DFT results

PET-MAD-S 1.6 (machine-learned potential) gives Al3ZnPt4 [#139] a unit cell volume (16 atoms) of 230.2 Å³.

r2SCAN+U predicts that Al4NiZnO8 [#216] has a unit cell volume (Z = 4) of 528.6 Å³.

r²SCAN gives NaMnF3 [Pnma] a unit cell volume of 250.2 Å³ and a number of formula units Z of 4.

r²SCAN gives OsZn15O16 [#1] a unit cell volume of 383.0 Å³ and a number of formula units Z of 1.

MACE-MPA-0 (machine-learned potential) predicts that Sc8Te3Se9 [C2] has a unit cell volume (40 atoms) of 1039 Å³.

MACE-MPA-0 (machine-learned potential) predicts that Pt3Zn2Ni [C2/m] has a unit cell volume (12 atoms) of 170.0 Å³ and a volume per atom of 14.17 Å³.

GAM gives SnZrCa2PN3 [#6] a unit cell volume (8 atoms) of 131.9 Å³ and a volume per atom of 16.49 Å³.

r2SCAN+rVV10 gives Ba2MgCl6 [P21/c] a unit cell volume (Z = 2) of 493.6 Å³.